Computed values

At the r2SCAN meta-GGA level, NbFe3Ni12 [P4/mmm] shows a D(EF) of 0.56 per eV per atom. According to r²SCAN+rVV10 with HSE06 band edges, Zn on In's site in AgZnInSe3 [Cm] (in the growth that favours it most) (remark: further charges may be stable) has a ΔHf (EF = E_VBM + Eg/2) of 0.19 eV. At the r²SCAN+D3(BJ) level, TaW3S7Te [P3m1] (+3% [11-20] uniaxial strain) shows a cell length a of 3.255 Å, a c-axis lattice parameter of 25.02 Å, a D_calc of 7.704 g cm⁻³, a ⟨dNN⟩ of 2.440 Å, a minimum first-shell distance around S of 2.395 Å and a maximum first-shell S–neighbour separation r_max of 2.467 Å. According to DFT (PBEsol), Ti3CuAg2S8 [R-3m] has a D_calc of 4.321 g cm⁻³, a ⟨dNN⟩ of 2.409 Å, a cell length a of 7.077 Å, a c-axis lattice parameter of 18.06 Å, a mean separation ⟨d⟩ between copper and its 4 closest neighbors of 2.426 Å and a mean separation ⟨d⟩ between silver and its 4 closest neighbors of 2.410 Å. According to r²SCAN+rVV10, FeIr4Al3 [P4/mmm] has an average volume per atom of 13 Å³ per atom. According to r²SCAN+SOC, CaYLi2Pb2 [P-3m1] (constrained to the CaYLi2Sn2 lattice) has a DOS within ~0.2 eV of EF of 0.411 states/eV per atom. At the r²SCAN+rVV10 level, amorphous Hf19.3Ba9.3Si7Zr3.1O47.8N13.5 (remark: a learned potential made the glass) shows an isochoric specific heat capacity from harmonic phonons at 500 K of 0.358 J/g·K and an isochoric specific heat capacity from harmonic phonons at 600 K of 0.370 J/g·K. According to r²SCAN+rVV10 shifted to the HSE06 gap, Ba2ThS6 [P4_2/nmc] has a long-wavelength limit of the optical refractive index n∞ of 2.32, an optical permittivity ε_opt of 5.39, a RI at 589 nm of 2.44, a double refraction at long wavelengths of 0.100, a birefringence at 589 nm of 0.121 and a direct absorption edge (α = 1 μm⁻¹) of 2.66 eV. At the r2SCAN meta-GGA level, the (100) surface of BaAg3Al2 [Cmcm] (ending in half a plane of BaAg over AgAl) shows an isotropic surface stress f (tensile positive) of 0.8 N/m. At the SevenNet-0 (machine-learned potential) level, Zr2NbVC2N2 [Pmm2] ((1+1) SL) shows a compression modulus of 261 GPa. At the DFT (PBEsol) level, Ca4BiSe2I [I4/mmm] shows a lowest Γ-point phonon frequency excluding acoustic modes (imaginary reported as negative) of 54.91 1/cm. At the r²SCAN+U+rVV10 level, NH4VO(PO4)·H2O [P2_1] shows a compression modulus of 21 GPa. According to r²SCAN+rVV10, ordered Sn0.25Ge0.75I2 [R-3m] has an electron occupation of the 5s subshell per tin atom of 2.0, a VBM-referenced center of mass of the occupied Sn 5s partial DOS of -5.27 eV, an electron occupation of the 5p subshell per tin atom of 1.7, an electron occupation of the 4s subshell per germanium atom of 2.0, a VBM-referenced center of mass of the occupied Ge 4s partial DOS of -6.77 eV and an electron occupation of the 4p subshell per germanium atom of 1.9. At the r2SCAN meta-GGA level, a (01-11) slab of Sr9Pb3O2 [P-3m1] (remark: perhaps lowered by a distortion) shows a specific surface energy of 0.6 J/m2. At the r2SCAN meta-GGA level, Ca5Ag2Si2 [Cmce] shows an unscreened Drude plasma energy of 1.95 eV, a minimum unscreened ħω_p over polarizations of 1.84 eV, a lowest volume plasmon energy Ep of 11.37 eV, a solar absorptance of an opaque sample of 50 %, a daylight transmission at 10 nm thickness of 36 % and a spectral width of the indefinite-permittivity range of 0.00 eV. According to r2SCAN meta-GGA, Pr2MoC2 [P4_2/mnm] has a bulk resistivity times mean free path along the axis where the product is largest of 79.6 ×10⁻¹⁶ Ω m². At the HSE03 level, B4NAs3 [Pmm2] shows a calculated bandgap of 0.6 eV. According to HSE06 + SOC, electrons in SrCaZnSbP [Cmc21] has a 900 K Seebeck coefficient when doped to 1e+18 carriers per cubic centimeter of -21 μV K⁻¹, a 900 K Seebeck coefficient when doped to 1e+19 carriers per cubic centimeter of -376 μV K⁻¹, a 900 K Seebeck coefficient when doped to 1e+20 carriers per cubic centimeter of -211 μV K⁻¹ and a 900 K Seebeck coefficient when doped to 1e+21 carriers per cubic centimeter of -60 μV K⁻¹. According to r²SCAN+U, Mg30ZnTiO32 [P4/mmm] has a Ti magnetic moment of 1.34 μ_B. At the PBEsol + SOC level, LaPt2B [P6222] shows an intraband plasma frequency Ωp of 2.5 eV, a Fermi velocity vF (rms) of 0.37 ×10⁶ m/s, an ω_log of 11 meV, a λ-weighted rms phonon frequency √⟨ω²⟩ of 24 meV, a λ⟨ω²⟩ of 190 meV² and an energy below which phonons contribute 50% of the EPC constant λ of 10 meV. According to HSE06 hybrid DFT, CaB2F8 [P-3m1] (+0.8% isotropic strain within the (0001) plane) has a calculated bandgap of 10.2 eV. According to DFT (PBEsol), SrRuTeO6 [P312] (-0.8% [0001] uniaxial strain) has a net spin moment of 0.2 μB/atom. At the r2SCAN meta-GGA level, Cu7Ag [Cmmm] shows a bulk resistivity times mean free path along the axis where the product is largest of 7.61 ×10⁻¹⁶ Ω m². At the HSE06 hybrid DFT level, Cr3As [Pm-3n] (remark: doubtful: it includes the strain energy of another functional's geometry) shows a heat of formation of 0.7 eV/atom.